Calculated properties

## Ti3Au2In (P4/mmm)
r²SCAN results
density: 10.2 g/cm³

## Hf3ZrN (Cm)
r²SCAN+rVV10 results
density: 11.42 g/cm³
energy above competing phases: 41 meV/atom
cohesive energy: 7.00 eV/atom
states at Fermi level: 0.30 per eV per atom

## KTi2F6 (Fm-3m)
r²SCAN results
density: 3.10 g/cm³
energy above competing phases: 44 meV/atom
states at Fermi level: 0.88 per eV per atom

## Sn3Sb2Te3 (Pmn21)
r²SCAN+rVV10 results
density: 6.36 g/cm³
energy above competing phases: 14 meV/atom
cohesive energy: 3.11 eV/atom

## Zr3Mn2Ga6 (Pmmn)
r²SCAN results
density: 7.13 g/cm³
energy above competing phases: -2 meV/atom
cohesive energy: 4.23 eV/atom
states at Fermi level: 0.57 per eV per atom

## Ti2Pb (Cmcm)
r²SCAN results
density: 8.781 g/cm³
mean distance to the nearest neighbour: 2.893 Å
lattice constant a: 3.644 Å
lattice constant b: 13.91 Å
lattice constant c: 4.520 Å
mean distance from the Pb site to its 12 nearest neighbours: 3.057 Å

## RaSnWO6 (P41)
r²SCAN results
density: 7.73 g/cm³
energy above competing phases: 104 meV/atom
cohesive energy: 5.71 eV/atom

## ordered Ba0.25Sr0.75SbSe2F (P1)
r²SCAN+rVV10 results
density: 5.15 g/cm³
energy above competing phases: 13 meV/atom
cohesive energy: 4.14 eV/atom

## TaCl3 (P-62m)
r²SCAN+rVV10 results
density: 4.88 g/cm³
cohesive energy: 4.44 eV/atom
observed: TaCl3 (phase not stated): density = 5.03 g/cm³ (293 K)

## amorphous zirconium lanthanum oxide (La/(Zr+La) = 0.4)
r²SCAN+rVV10 results
remark: a learned potential made the glass
density: 5.763 g/cm³
Young's modulus: 105.705 GPa
mean coordination of the cations: 6.490
mean bond length: 2.283 Å
formation energy: -3.710 eV/atom

## amorphous SiON (41.8 at.% Si, 7.6 at.% O and 50.7 at.% N)
r²SCAN+rVV10 results
remark: a learned potential made the glass
density: 3.01 g/cm³

## ThRh3B (Pm-3m)
r²SCAN results
density: 11.92 g/cm³
energy above competing phases: -30 meV/atom
cohesive energy: 6.62 eV/atom
states at Fermi level: 0.08 per eV per atom

## Mn2Pt5Ga (Cmmm)
r²SCAN results
density: 16.11 g/cm³
energy above competing phases: -30 meV/atom
cohesive energy: 5.37 eV/atom
states at Fermi level: 0.28 per eV per atom

## Pt4AsS3 (P-42m)
r²SCAN results
density: 10.24 g/cm³
energy above competing phases: 145 meV/atom
cohesive energy: 4.68 eV/atom
states at Fermi level: 0.78 per eV per atom

## half-Heusler ScRhTe
r²SCAN results
density: 7.40 g/cm³
energy above competing phases: -83 meV/atom
cohesive energy: 5.11 eV/atom

## NaInS2 (R-3m)
r²SCAN results
density: 4.01 g/cm³
energy above competing phases: -72 meV/atom
cohesive energy: 3.45 eV/atom